DFT results

When I4/mmm MoSi2(001) on C2/c Ta2O5(110) is calculated with r2SCAN+rVV10, the shortest interfacial contact distance is 1.73 Å and the potential step due to the interface dipole is 0.568 eV.

We ran r2SCAN+U on ZnTiW(PO4)3 in R3c, #161 and found that its 11 component of the elastic stiffness tensor in Voigt notation is 205 GPa, its 12 component of the elastic stiffness tensor in Voigt notation is 129 GPa, its 13 component of the elastic stiffness tensor in Voigt notation is 105 GPa, its 33 component of the elastic stiffness tensor in Voigt notation is 162 GPa, its 44 component of the elastic stiffness tensor in Voigt notation is 36.0 GPa and its 14 component of the elastic stiffness tensor in Voigt notation is 0.5 GPa.

When electrons in Ba2SrSnO in Imma, #74 is calculated with r2SCAN+SOC (remark: The undoped crystal's own electrons and holes change the coefficient by 10 μV/K or more up to 10¹⁹ per cm³ at 300 K, up to 10²⁰ at 600 K and up to 10²⁰ at 900 K, and the second set's often at heavier doping and lower temperature too. Those values, of which some even have their sign reversed, hang on the overlap, and on giving electrons and holes the same relaxation time. r2SCAN can close a real gap. HSE06 gives these bands no gap), the highest power factor normalised by the relaxation time at 300 K is 5.5 ×10¹⁰ W/(m K² s), the highest power factor normalised by the relaxation time at 600 K is 20 ×10¹⁰ W/(m K² s) and the highest power factor normalised by the relaxation time at 900 K is 41 ×10¹⁰ W/(m K² s).

We ran r2SCAN+SOC on electrons in C16H16CdN6O8 in P-1, #2 (remark: The electrons are so heavy that they may hop rather than move in bands, which the calculation assumes) and found that its Seebeck coefficient S at T = 300 K and doping concentration 1e+18 cm⁻³ is -735 uV/K, its Seebeck coefficient S at T = 300 K and doping concentration 1e+19 cm⁻³ is -537 uV/K, its Seebeck coefficient S at T = 300 K and doping concentration 1e+20 cm⁻³ is -338 uV/K and its Seebeck coefficient S at T = 300 K and doping concentration 1e+21 cm⁻³ is -128 uV/K.